{"formula": "NaScSe₂", "sg": "I4̄2d", "xc": "DFT (r2SCAN)", "remark": "doubtful: it relaxed to a cell whose proportions differ from the given one's by over 8%", "ε(0)": 7.1}
{"formula": "LaCoSeO₆", "sg": "P312", "xc": "r2SCAN+U", "average ħω_LO [meV]": 53}
{"formula": "Li2ZrTeO6", "sg": "R3", "case": "at 300 K", "xc": "DFT (r2SCAN)", "phonon frequency at which cumulative κ_lat reaches 50% of the total [1/cm]": 82, "phonon frequency at which cumulative κ_lat reaches 90% of the total [1/cm]": 169}
{"formula": "Cs₂Te₃", "sg": "Immm", "xc": "r2SCAN+rVV10", "net magnetization [μ_B/atom]": 0.00}
{"formula": "CsCeF₅", "sg": "Immm", "xc": "DFT (r2SCAN)", "formation energy from the elements [eV per atom]": -3.70}
{"formula": "BaCoIrAs₂", "sg": "I4̄m2", "xc": "DFT (r2SCAN)", "average partial charge on barium by Bader partitioning [e]": 1.32, "average partial charge on cobalt by Bader partitioning [e]": 0.27, "average partial charge on iridium by Bader partitioning [e]": -0.64, "average partial charge on arsenic by Bader partitioning [e]": -0.48}
{"formula": "Sc2NiAl8", "sg": "P4/mmm", "case": "(100) surface, ending in 5 Al over Sc2NiAl3", "xc": "DFT (r2SCAN)", "WF [eV]": 4.52}
{"formula": "SrYCuSi₃", "sg": "Fmmm", "xc": "DFT (r2SCAN)", "imaginary part of the dielectric constant due to interband transitions at 0.5 eV": 14, "imaginary part of the dielectric constant due to interband transitions at 0.75 eV": 12, "imaginary part of the dielectric constant due to interband transitions at 1 eV": 17, "imaginary part of the dielectric constant due to interband transitions at 1.25 eV": 10, "imaginary part of the dielectric constant due to interband transitions at 1.5 eV": 15, "imaginary part of the dielectric constant due to interband transitions at 2 eV": 15}
{"formula": "NaLiSrSiO₄", "sg": "I4̄", "case": "biaxially strained by -1% in the (001) plane", "xc": "DFT-LDA", "theoretical minimum direct band gap [eV]": 4.942}
{"formula": "Ba₂Sn₃O₈", "sg": "C2/m", "case": "interstitial hydrogen atom (Hᵢ), Δμ at the growth limit of lowest defect ΔHf", "xc": "r2SCAN with HSE06 band edges", "remark": "further charges may be stable", "E_form at the VBM (q = +1) [eV]": -1.97, "E_form at the VBM (q = -1) [eV]": 5.52}
{"formula": "Na₃Mg₂MoO₆", "sg": "C2/m", "xc": "r2SCAN+U shifted to the HSE06 gap", "theoretical onset–gap separation (E_onset − E_gap) [eV]": 0.04, "optical absorption edge at 10 μm⁻¹ (direct transitions only) [eV]": 3.95, "α_direct at λ = 589 nm [per μm]": 7.0, "ideal solar cell efficiency η (thickness L = 0.5 μm, direct absorption) [%]": 12.9}
{"formula": "Sc₄AgGa₂Al", "sg": "R3̄m", "xc": "DFT (r2SCAN)", "Sc 3d partial density of states at the Fermi level per eV per Sc atom": 1.06, "Ag 4d partial density of states at the Fermi level per eV per Ag atom": 0.17, "Ga 4s partial density of states at the Fermi level per eV per Ga atom": 0.020, "Ga 4p partial density of states at the Fermi level per eV per Ga atom": 0.21, "Al 3p partial density of states at the Fermi level per eV per Al atom": 0.36}